Calculated properties

La4CuTe3 in P2/c
functional: r2SCAN+rVV10
mean Bader basin volume V_Bader of La: 25.1 Å3
mean Bader basin volume V_Bader of Cu: 33.3 Å3
mean Bader basin volume V_Bader of Te: 42.0 Å3

NaEuCu2F8 in I422
functional: r2SCAN+U
mean Bader basin volume V_Bader of Na: 8.0 Å3
mean Bader basin volume V_Bader of Eu: 14.1 Å3
mean Bader basin volume V_Bader of Cu: 10.1 Å3
mean Bader basin volume V_Bader of F: 13.5 Å3

Ti5Co6In in Cmmm
functional: r²SCAN
mean Bader basin volume V_Bader of Ti: 9.8 Å3
mean Bader basin volume V_Bader of Co: 16.1 Å3
mean Bader basin volume V_Bader of In: 17.1 Å3

YRu2AlC in Cmcm
functional: r²SCAN
mean Bader basin volume V_Bader of Y: 14.5 Å3
mean Bader basin volume V_Bader of Ru: 21.8 Å3
mean Bader basin volume V_Bader of Al: 7.1 Å3
mean Bader basin volume V_Bader of C: 12.8 Å3

Ni4Cu in I4/m
functional: r²SCAN
mean Bader basin volume V_Bader of Ni: 10.7 Å3
mean Bader basin volume V_Bader of Cu: 10.5 Å3

Hf3NbC4 in R-3m
functional: r²SCAN
mean Bader basin volume V_Bader of Hf: 11.0 Å3
mean Bader basin volume V_Bader of Nb: 11.2 Å3
mean Bader basin volume V_Bader of C: 13.3 Å3

Co3Ni3Rh2 in Pmmn
functional: r²SCAN
mean Bader basin volume V_Bader of Co: 10.3 Å3
mean Bader basin volume V_Bader of Ni: 10.7 Å3
mean Bader basin volume V_Bader of Rh: 14.7 Å3

Ca5Au6In in Immm
functional: r²SCAN
mean Bader basin volume V_Bader of Ca: 13.3 Å3
mean Bader basin volume V_Bader of Au: 30.8 Å3
mean Bader basin volume V_Bader of In: 22.3 Å3

La3Mg3PdIn2 in P-62m
functional: r²SCAN
mean Bader basin volume V_Bader of La: 26.6 Å3
mean Bader basin volume V_Bader of Mg: 10.7 Å3
mean Bader basin volume V_Bader of Pd: 45.7 Å3
mean Bader basin volume V_Bader of In: 44.1 Å3

CaBi2Sb in P4/mmm
functional: r2SCAN+rVV10
mean Bader basin volume V_Bader of Ca: 15.1 Å3
mean Bader basin volume V_Bader of Bi: 33.3 Å3
mean Bader basin volume V_Bader of Sb: 35.3 Å3

Ba2SnGeTe5 in Cmc2_1
functional: r2SCAN+rVV10
mean Bader basin volume V_Bader of Ba: 28.3 Å3
mean Bader basin volume V_Bader of Sn: 25.0 Å3
mean Bader basin volume V_Bader of Ge: 21.0 Å3
mean Bader basin volume V_Bader of Te: 43.6 Å3

(ClF2)(BF4) in P2_1/c
functional: r2SCAN+rVV10
mean Bader basin volume V_Bader of B: 1.0 Å3
mean Bader basin volume V_Bader of Cl: 14.5 Å3
mean Bader basin volume V_Bader of F: 14.1 Å3

MnCu5 in C2/m
functional: r²SCAN
mean Bader basin volume V_Bader of Mn: 11.1 Å3
mean Bader basin volume V_Bader of Cu: 12.2 Å3

YTaRu2 in Fm-3m
functional: r²SCAN
mean Bader basin volume V_Bader of Y: 12.5 Å3
mean Bader basin volume V_Bader of Ta: 15.5 Å3
mean Bader basin volume V_Bader of Ru: 20.5 Å3

Fe4Ta2O9 in Cc
functional: r2SCAN+U
mean Bader basin volume V_Bader of Fe: 9.6 Å3
mean Bader basin volume V_Bader of Ta: 9.3 Å3
mean Bader basin volume V_Bader of O: 12.5 Å3

V2CTe2 in R-3m
functional: r2SCAN+rVV10
mean Bader basin volume V_Bader of V: 9.1 Å3
mean Bader basin volume V_Bader of C: 12.2 Å3
mean Bader basin volume V_Bader of Te: 29.2 Å3

Zr2Pd3Au3 in R32
functional: r²SCAN
mean Bader basin volume V_Bader of Zr: 12.9 Å3
mean Bader basin volume V_Bader of Pd: 17.8 Å3
mean Bader basin volume V_Bader of Au: 20.1 Å3

SrPtSb in P-6m2
functional: r2SCAN+rVV10
mean Bader basin volume V_Bader of Sr: 19.2 Å3
mean Bader basin volume V_Bader of Pt: 30.5 Å3
mean Bader basin volume V_Bader of Sb: 29.9 Å3

NaPaCl5 in C2/c
functional: r2SCAN+rVV10
mean Bader basin volume V_Bader of Na: 10.2 Å3
mean Bader basin volume V_Bader of Pa: 19.8 Å3
mean Bader basin volume V_Bader of Cl: 35.5 Å3

CsHg2AlS4 in I222
functional: r2SCAN+rVV10
mean Bader basin volume V_Bader of Cs: 35.7 Å3
mean Bader basin volume V_Bader of Hg: 26.1 Å3
mean Bader basin volume V_Bader of Al: 5.3 Å3
mean Bader basin volume V_Bader of S: 31.8 Å3

Ni5Al in P-62m
functional: r²SCAN
mean Bader basin volume V_Bader of Ni: 12.0 Å3
mean Bader basin volume V_Bader of Al: 5.0 Å3

Mg3Fe2Si3O12 in Ia-3d
functional: r2SCAN+U
mean Bader basin volume V_Bader of Mg: 5.1 Å3
mean Bader basin volume V_Bader of Fe: 7.1 Å3
mean Bader basin volume V_Bader of Si: 2.8 Å3
mean Bader basin volume V_Bader of O: 13.4 Å3

CaLaCu in I4mm
functional: r2SCAN+rVV10
mean Bader basin volume V_Bader of Ca: 18.6 Å3
mean Bader basin volume V_Bader of La: 36.4 Å3
mean Bader basin volume V_Bader of Cu: 31.2 Å3

TiVZn6 in P-6m2
functional: r²SCAN
mean Bader basin volume V_Bader of Ti: 11.1 Å3
mean Bader basin volume V_Bader of V: 12.0 Å3
mean Bader basin volume V_Bader of Zn: 15.2 Å3

SrRh2As2 in P2_1/c
functional: r²SCAN
mean Bader basin volume V_Bader of Sr: 19.1 Å3
mean Bader basin volume V_Bader of Rh: 19.0 Å3
mean Bader basin volume V_Bader of As: 21.9 Å3

Mo4Mn in I4/m
functional: r²SCAN
mean Bader basin volume V_Bader of Mo: 16.0 Å3
mean Bader basin volume V_Bader of Mn: 12.4 Å3

ScCuAl5 in P4/mmm
functional: r²SCAN
mean Bader basin volume V_Bader of Sc: 11.5 Å3
mean Bader basin volume V_Bader of Cu: 26.3 Å3
mean Bader basin volume V_Bader of Al: 15.6 Å3

La2Ag2In3 in Cmcm
functional: r²SCAN
mean Bader basin volume V_Bader of La: 25.5 Å3
mean Bader basin volume V_Bader of Ag: 24.2 Å3
mean Bader basin volume V_Bader of In: 28.9 Å3

Cu5InSi in P4/mmm
functional: r²SCAN
mean Bader basin volume V_Bader of Cu: 13.2 Å3
mean Bader basin volume V_Bader of In: 16.8 Å3
mean Bader basin volume V_Bader of Si: 13.3 Å3

Li4ZnSeO6 in C2
functional: r²SCAN
mean Bader basin volume V_Bader of Li: 2.9 Å3
mean Bader basin volume V_Bader of Zn: 8.5 Å3
mean Bader basin volume V_Bader of Se: 6.3 Å3
mean Bader basin volume V_Bader of O: 13.0 Å3

K2BaCr2O8 in R-3m
functional: r²SCAN
mean Bader basin volume V_Bader of K: 18.2 Å3
mean Bader basin volume V_Bader of Ba: 23.7 Å3
mean Bader basin volume V_Bader of Cr: 7.0 Å3
mean Bader basin volume V_Bader of O: 16.0 Å3

Ba2Pd3Ga2 in C2/m
functional: r²SCAN
mean Bader basin volume V_Bader of Ba: 28.3 Å3
mean Bader basin volume V_Bader of Pd: 24.3 Å3
mean Bader basin volume V_Bader of Ga: 19.2 Å3